Computed values

r2SCAN gives Nb2 O7 Ti1 [Cm, monoclinic] a Tr(ε∞)/3 of 5.30.

r2SCAN gives Al1 F1 O4 Sr3 [I4/mcm, tetragonal] a Tr(ε∞)/3 of 3.20, an average total dielectric constant (electronic + ionic) of 17.7, a mean energy ⟨ħω⟩ of the polar phonon modes of 49 meV and a mean phonon frequency of 37 meV.

r2SCAN+rVV10 and r2SCAN predicts that Ge1 Hg1 Se1 [P3m1, trigonal] has a Tr(ε∞)/3 of 10.89.